DFT results

Mn$_2$GaGe (space group I4mm, tetragonal); DFT (r2SCAN); bulk modulus B 64 GPa
FeCo$_2$ (space group I4/mmm, tetragonal); DFT (r2SCAN); bulk modulus B 200 GPa
ScAgAu (space group I4mm, tetragonal); DFT (r2SCAN); bulk modulus B 115 GPa
Ba$_2$Zn$_4$In$_3$Sn (space group P$\bar{4}$m2, tetragonal); DFT (r2SCAN); bulk modulus B 46 GPa
ordered Ge$_{0.25}$Sn$_{0.75}$S$_{1.75}$Se$_{0.25}$ (space group R3m, rhombohedral); MACE-MPA-0 (machine-learned potential); bulk modulus B 45 GPa
Hf$_3$TaMn$_4$ (space group P4/mmm, tetragonal); DFT (r2SCAN); bulk modulus B 130 GPa
Ba3Sc2Bi4 (space group C2/m); PET-MAD-S 1.6+D3(BJ) (machine-learned potential); bulk modulus B 23 GPa
Sr$_3$Mg$_2$CdZn$_3$Sb$_6$ (space group P2/m, monoclinic); DFT (r2SCAN); bulk modulus B 44 GPa